Simulation summary

AlCu2GaS4 [I-4, tetragonal], for T = 600 K by DFT (r2SCAN) → phonon frequency at which cumulative κ_lat reaches 50% of the total 35 cm-1, phonon frequency at which cumulative κ_lat reaches 90% of the total 63 cm-1
AgBaFSe [P4/nmm, tetragonal] by GW (G0W0@r2SCAN) → calculated energy band gap 2.6 eV
GaRh4Sc5 [P4/mmm, tetragonal] by DFT (r2SCAN) → real part of the dielectric function at 633 nm -4.5, Im(ε) at 633 nm 12
BaZnGe [P-6m2] by DFT (r2SCAN) → ΔEf -0.6 eV atom⁻¹
SrMn3HfN5 [C2/c] by DFT (r2SCAN) → calculated energy band gap 0.7 eV
Pb2Ge3 [R-3m], on the lattice of Sn2Ge3 by hybrid DFT (HSE06) → calculated energy band gap 0.0 eV
Ge3MgP2 [I-4m2, tetragonal] by DFT (r2SCAN) → bulk elastic modulus 70 GPa
GePdSc2 [P2_1/m, monoclinic] by DFT (r2SCAN) → shear modulus of elasticity 52.7 GPa, Young modulus 135 GPa, Poisson's ratio 0.28, mass density 5.83 g cm⁻³, bulk modulus B 100 GPa, universal elastic anisotropy index 0.64
As2K2Pt [Cmcm, orthorhombic], p-type transport by HSE06 + spin-orbit coupling → maximum PF/τ at 300 K 29 ×10¹⁰ W/(m K² s), maximum PF/τ at 600 K 44 ×10¹⁰ W/(m K² s), maximum PF/τ at 900 K 51 ×10¹⁰ W/(m K² s)
Au2InTi2 [P4/mbm, tetragonal] by DFT (r2SCAN) → bare intraband plasma frequency ħω_p 2.59 eV, lowest principal unscreened plasma frequency 1.97 eV, first (lowest) plasmon energy 12.62 eV, solar absorptance αs (opaque) 42 %, daylight transmittance of a 10 nm film 20 %, hyperbolic window width 0.00 eV
Ag2Ga2SSe3 [C2, monoclinic] by DFT (r2SCAN) → hole effective mass at 23° from the normal to the bc plane 0.39 mₑ, hole effective mass along the b axis 0.94 mₑ, hole mass 23° off the c-axis 1.3 mₑ
hexagonal Co(0001) deposited on cubic CdS(110) by r2SCAN+rVV10 → shortest film–substrate distance 2.29 Å, interfacial dipole energy 0.85 eV